{"compound": "SmCOB (Ca4SmO(BO3)3)", "space_group": "Cm", "method": "r2SCAN shifted to the HSE06 gap", "n(0)": 1.72, "electronic part of the relative permittivity (ε_el)": 2.94, "index of refraction at 589 nm": 1.73, "optical anisotropy Δn in the long-wavelength limit": 0.028, "refractive-index anisotropy at 589 nm": 0.029, "Abbe value": 58}